Computed values

Within r2SCAN, F on O's site next to a vacancy of Sn in α-SnO in P4/nmm is found to have a ΔE relative to the closest pair (lowest found, q = -1, d = 4.24 Å) of 0.52 eV and a ΔE relative to the closest pair (lowest found, q = -1, d = 4.41 Å) of 0.31 eV.

Within r2SCAN, an In–In defect pair (In(Ge)–In(Ge)) in Ge-I is found to have a ΔE relative to the closest pair (lowest found, q = -2, d = 4.01 Å) of -0.45 eV, a ΔE relative to the closest pair (lowest found, q = -2, d = 4.71 Å) of -0.57 eV and a ΔE relative to the closest pair (lowest found, q = -2, d = 5.68 Å) of -0.56 eV.